PBEsol+DMFT run on AgCoY2 (P4/mmm, no. 123), (110) surface, 9.5 Å thick layer finished: electronic heat capacity coefficient γ = 8.564 mJ/(mol K²)
r2SCAN run on B20 iron monosilicide (FeSi) finished: lowest optical phonon at the zone centre (negative if imaginary) = 231.8 cm⁻¹, mean linear thermal expansion coefficient at 300 K = 6.717 10⁻⁶/K, mean Grüneisen parameter at 300 K = 1.569, heat capacity at constant pressure at 300 K = 40.92 J/(mol K), entropy at 298.15 K = 35.08 J/(mol K) [measured: linear thermal expansion coefficient 12.7 10⁻⁶/K (293 to 1343 K), heat capacity 11.6 cal/(mol K) (293 K), standard entropy 11 cal/(mol K) (298 K)]
r2SCAN run on In4PtCa (Cmcm, no. 63) finished: energy above hull = 7 meV/atom, cohesive energy = 3.49 eV/atom, states at Fermi level = 0.30 per eV per atom, unenhanced Sommerfeld coefficient = 4.32 mJ/(mol K²), density = 8.14 g/cm³, formation energy with spin-orbit coupling = -0.588 eV/atom
r2SCAN run on Ti3MnLi4S8 (R-3m, no. 166) finished: energy above hull = 9 meV/atom, cohesive energy = 4.48 eV/atom, states at Fermi level = 0.21 per eV per atom, unenhanced Sommerfeld coefficient = 8.0 mJ/(mol K²), density = 3.05 g/cm³
r2SCAN run on Ca4AuGa (C2/c) finished: energy above hull = 55 meV/atom, cohesive energy = 2.91 eV/atom, states at Fermi level = 0.70 per eV per atom, unenhanced Sommerfeld coefficient = 9.96 mJ/(mol K²), density = 3.79 g/cm³, formation energy with spin-orbit coupling = -0.480 eV/atom
r2SCAN+rVV10 run on amorphous Sb57Te43 (remark: a learned potential made the glass) finished: vibrational entropy at 300 K = 6.03 k_B per atom, zero-point energy = 17.0 meV/atom
r2SCAN, harmonic run on ordered CaSn0.9375Si0.0625O3 (P-1, no. 2) finished: ratio of the lowest phonon gap's upper edge to its lower (1 if there is no gap) by r2SCAN = 1.04, zero-point energy by r2SCAN = 63.7 meV per atom, vibrational entropy at 298 K by r2SCAN = 96.5 J/(mol K)
PBEsol+DMFT run on RhCu2 (Fd-3m) finished: electronic heat capacity coefficient γ = 18.708 mJ/(mol K²)
r2SCAN+rVV10 run on ordered LaSb0.75As0.25 (Cmmm, no. 65) finished: energy above hull = 20 meV/atom, cohesive energy = 5.12 eV/atom, states at Fermi level = 0.07 per eV per atom, unenhanced Sommerfeld coefficient = 0.32 mJ/(mol K²), density = 6.18 g/cm³, formation energy with spin-orbit coupling = -1.584 eV/atom
r2SCAN run on Tc4PuAs2 (Cmmm, no. 65) finished: energy above hull = 0.0 meV/atom, cohesive energy = 5.38 eV/atom, states at Fermi level = 0.26 per eV per atom, unenhanced Sommerfeld coefficient = 4.34 mJ/(mol K²), density = 10.96 g/cm³, formation energy with spin-orbit coupling = -0.508 eV/atom
PBEsol+DMFT run on Ga3RuCa2 (R-3m, no. 166) finished: electronic heat capacity coefficient γ = 9.426 mJ/(mol K²)
r2SCAN+DMFT at 600 K with a fixed double counting run on Ni2Mn5VTi2Zr2 (Cm, no. 8), double counting: fixed, bands: r2scan, kelvin: 600 finished: magnetic ions' share of the states at the poorer edge of the gap by DMFT, taken as 0 if there is no gap or a wide band sets it = 0.00 %, electronic heat capacity coefficient by DMFT = 80 mJ/(mol K²)
r2SCAN run on 10H-zinc monosulfide (ZnS) (P63mc, no. 186) finished: bulk modulus at 300 K = 76 GPa, heat capacity at constant pressure at 300 K = 45.2 J/(mol K), specific heat at 300 K = 0.465 J/(g K) [measured: ZnS (cubic, F-43m): bulk modulus 78 GPa (293 K, polycrystal average from single-crystal data); ZnS (sphalerite, F-43m): heat capacity 45.76 J/(mol K) (298.15 K)]
r2SCAN run on K2(HCO3)F·H2O (P21/m, no. 11) finished: vibrational entropy (50 K) = 25 J/(mol K), vibrational entropy (100 K) = 78 J/(mol K), vibrational entropy (200 K) = 163 J/(mol K), vibrational entropy (298 K) = 224 J/(mol K), vibrational entropy (600 K) = 355 J/(mol K), vibrational entropy (1000 K) = 469 J/(mol K)
r2SCAN run on CaYPt2 (Amm2) finished: energy above hull = 20 meV/atom, cohesive energy = 5.54 eV/atom, states at Fermi level = 0.42 per eV per atom, unenhanced Sommerfeld coefficient = 3.96 mJ/(mol K²), density = 9.64 g/cm³, formation energy with spin-orbit coupling = -1.101 eV/atom
r2SCAN run on Pt3La2Si5 (Ibam, no. 72) finished: energy above hull = 0.0 meV/atom, cohesive energy = 5.89 eV/atom, states at Fermi level = 0.27 per eV per atom, unenhanced Sommerfeld coefficient = 6.3 mJ/(mol K²), density = 9.22 g/cm³, formation energy with spin-orbit coupling = -1.055 eV/atom